With PBEsol, we obtain for FePt2Ni (Pmmm) a total magnetic moment of 4.13 μB per formula unit.
With r2SCAN, we obtain for Zn2VO4 (Imma) a magnetic moment of 0.00 μB/formula unit.
Calculations on Al1 Cl1 Se1 (No. 31) with r2SCAN+rVV10 yield a net magnetic moment of 0.00 μB per formula unit.
Calculations on F6 Hg3 Ni2 Se2 (No. 164) with r2SCAN yield a total spin moment of 4.00 μB/formula unit.
With PBEsol, we obtain for the Fe-Co-Pd compound Fe2Co3Pd3 (No. 69) (remark: another spin order may be lower) a magnetic moment of 11.88 μB/formula unit.
With SCAN+rVV10, we obtain for the Mn-Co-Ni compound MnCoNi4 (No. 47) a total magnetic moment per formula unit of 7.83 μB.
With PBEsol, we obtain for Li2NiFeO4 (lithium nickel iron oxide) (No. 119) (remark: other calculations of this phase find no net moment) a magnetic moment of 3.58 μB per formula unit.
With r2SCAN, we obtain for SrNiFeF7 (C2) a net moment per formula unit of 0.00 μB.
With r2SCAN, we obtain for B4 C1 V3 (No. 194) a total magnetic moment of 0.00 μB per formula unit.
Calculations on As3 Cu1 Ge12 Si16 (No. 1) with r2SCAN yield a net magnetic moment of 0.00 μB per formula unit.
Calculations on L12 Ni3Mn (Pm-3m) with MS2 yield a magnetic moment of 5.50 μB/formula unit.
With r2SCAN, we obtain for Hf5Mo9N5 (P4/mmm) a total spin moment per formula unit of 0.00 μB.